DFT results

r2SCAN run on SrTl3 (Pm-3m) finished: elastic constant C11 = 48.4 GPa, elastic constant C12 = 25.5 GPa, elastic constant C44 = 18.7 GPa
r2SCAN+rVV10 run on rubidium lithium thorium telluride RbLiThTe3 (Cmcm, No. 63) finished: elastic constant C11 = 55.0 GPa, elastic constant C12 = 14.3 GPa, elastic constant C13 = 12.5 GPa, elastic constant C22 = 25.8 GPa, elastic constant C23 = 13.2 GPa, elastic constant C33 = 71.0 GPa
r2SCAN run on intermetallic SrCa3Ga4 (P4/mmm, No. 123) finished: elastic constant C11 = 86.7 GPa, elastic constant C12 = 2.1 GPa, elastic constant C13 = 29.3 GPa, elastic constant C33 = 61.6 GPa, elastic constant C44 = 36.3 GPa, elastic constant C66 = 13.7 GPa
r2SCAN run on intermetallic La3CoZn (C2/m, No. 12) finished: elastic constant C11 = 59.7 GPa, elastic constant C12 = 28.6 GPa, elastic constant C13 = 25.5 GPa, elastic constant C22 = 72.3 GPa, elastic constant C23 = 28.2 GPa, elastic constant C33 = 61.3 GPa
r2SCAN run on ZnP2N4 (R-3) finished: elastic constant C15 = 2.2 GPa
r2SCAN+rVV10 run on Ba5P2OSe (Cmc21) finished: elastic constant C11 = 67.1 GPa, elastic constant C12 = 27.9 GPa, elastic constant C13 = 28.3 GPa, elastic constant C22 = 50.7 GPa, elastic constant C23 = 8.3 GPa, elastic constant C33 = 42.8 GPa
r2SCAN run on yttrium iron carbide Y2Fe2C3 (C2/m, No. 12) finished: elastic constant C46 = 15.4 GPa
r2SCAN run on Ca2BiO2(AsO4) (Cmc2_1, No. 36) finished: elastic constant C11 = 137 GPa, elastic constant C12 = 28.8 GPa, elastic constant C13 = 53.9 GPa, elastic constant C22 = 88.9 GPa, elastic constant C23 = 53.3 GPa, elastic constant C33 = 184 GPa
r2SCAN+rVV10 run on C4H2KN5O6 (P2_1/c, No. 14) finished: elastic constant C11 = 78.0 GPa, elastic constant C12 = 11.0 GPa, elastic constant C13 = 20.9 GPa, elastic constant C22 = 19.9 GPa, elastic constant C23 = 17.5 GPa, elastic constant C33 = 36.4 GPa
r2SCAN+U run on vanadium dioxide (C2/c, No. 15) finished: elastic constant C11 = 249 GPa, elastic constant C12 = 85.9 GPa, elastic constant C13 = 77.8 GPa, elastic constant C22 = 135 GPa, elastic constant C23 = 45.8 GPa, elastic constant C33 = 165 GPa
r2SCAN run on platinum phosphide Pt2P (Cmc2_1, No. 36) finished: elastic constant C11 = 216 GPa, elastic constant C12 = 121 GPa, elastic constant C13 = 143 GPa, elastic constant C22 = 274 GPa, elastic constant C23 = 132 GPa, elastic constant C33 = 279 GPa
r2SCAN run on mercury zinc sulfide HgZnS2 (P-4m2, No. 115) finished: elastic constant C11 = 105 GPa, elastic constant C12 = 37.9 GPa, elastic constant C13 = 59.8 GPa, elastic constant C33 = 89.6 GPa, elastic constant C44 = 30.0 GPa, elastic constant C66 = 13.3 GPa
r2SCAN run on niobium arsenide Nb4As3 (Cmcm, No. 63) finished: elastic constant C11 = 236 GPa, elastic constant C12 = 115 GPa, elastic constant C22 = 267 GPa, elastic constant C23 = 162 GPa, elastic constant C33 = 283 GPa
r2SCAN run on ZrPd3Au2 (Cmmm) finished: elastic constant C44 = 78.5 GPa, elastic constant C55 = 87.5 GPa, elastic constant C66 = 69.0 GPa
r2SCAN run on intermetallic TiMo5 (Cmmm, No. 65) finished: elastic constant C11 = 365 GPa, elastic constant C12 = 210 GPa, elastic constant C13 = 149 GPa, elastic constant C22 = 368 GPa, elastic constant C23 = 151 GPa, elastic constant C33 = 434 GPa
r2SCAN run on tetragonal yttrium niobate (I4_1/a, No. 88) (remark: elastically unstable) finished: elastic constant C16 = 52.5 GPa